Computed values

Tl4AsBi3 in P-43m | DFT-HSE06 | unit-cell volume: 304.6 Å³ | number of atoms in the cell: 8 | volume per atom: 38.08 Å³
rhombohedral NiYO3 in R-3 | r²SCAN+U | unit-cell volume (hexagonal axes, 30 atoms): 315.3 Å³ | volume per atom: 10.51 Å³